crystal & space group & system & theory & electronic specific heat coefficient [mJ/(mol K²)] \\
\hline
HfFe$_4$Al$_8$ & I4/mmm & - & PBEsol+DMFT & 143.5 \\
Ni$_7$GaAs$_2$ & I4/mmm & - & PBEsol+DMFT & 12.58 \\
BC$_2$V$_6$ & R$\bar{3}$ & (0001) plane strained biaxially by -1% & PBEsol+DMFT & 22.608 \\
nickel digermanide (NiGe2) & Fm$\bar{3}$m & - & PBEsol+DMFT & 2.811 \\
FeGa & Pm$\bar{3}$m & - & PBEsol+DMFT & 17.674 \\
MnP-type vanadium monosulfide (110) (VS) & - & 4.1 Å thin film & PBEsol+DMFT & 5.130 \\
Sc$_4$HfTiIn$_6$ & I4/mmm & (001) plane strained biaxially by +0.75% & PBEsol+DMFT & 34.42 \\
FeCo3 & Pmmn & - & PBEsol+DMFT & 47.64 \\
Rh$_2$Co & C2/m & - & PBEsol+DMFT & 28.038 \\
TiSiP & P4/nmm & - & PBEsol+DMFT & 2.652 \\
FeRu4In5 & P4/mmm & at 5 GPa & PBEsol+DMFT & 57.73 \\
Co$_3$Se$_2$ & Cmcm & - & PBEsol+DMFT & 20.460 \\
Co$_2$Ni & P$\bar{3}$m1 & - & PBEsol+DMFT & 43.05 \\
FeMg6Ge2 & P-62m & -4.5% biaxial strain in the (11-20) plane, other dimensions held & PBEsol+DMFT & 107.28 \\
Hf$_2$Mo$_3$Fe & R$\bar{3}$m & at the lattice parameters of Hf$_2$Mn$_3$Fe & PBEsol+DMFT & 12.744 \\
V$_2$CrRuN$_4$ & P3m1 & -3.6% uniaxial deformation along [1$\bar{1}$00] & PBEsol+DMFT & 15.536 \\
Pt$_3$Rh & Pm$\bar{3}$m & - & PBEsol+DMFT & 20.180 \\
CoCu$_2$ & P$\bar{3}$m1 & (0001) plane strained biaxially by +1.5% & PBEsol+DMFT & 29.577 \\
Pd$_2$PtGe$_2$ & Cmc2$_1$ & - & PBEsol+DMFT & 4.550 \\
Co$_2$NiIr$_2$Al$_5$ & P$\bar{1}$ & C2/m-ordered & PBEsol+DMFT & 27.96 \\
Cr$_5$Ir & P4/mmm & at p = 2 GPa & PBEsol+DMFT & 19.218 \\
TiAuIn$_2$ & P4/mmm & - & PBEsol+DMFT & 6.064 \\
LaCoP & I41md & -1.6% biaxial strain in the (001) plane & PBEsol+DMFT & 10.764 \\
Ca$_2$Co$_4$B$_4$ON & Cmmm & - & PBEsol+DMFT & 21.64 \\